First-principles data

Compound	Method	Remark	Harmonic lattice specific heat CV at 500 K [J/(g K)]	Harmonic lattice specific heat CV at 600 K [J/(g K)]
Si₀.₆₄La₀.₂₂Mg₀.₀₈K₀.₀₆O₁.₇₂ glass	r²SCAN+rVV10	a learned potential made the glass	0.696	0.733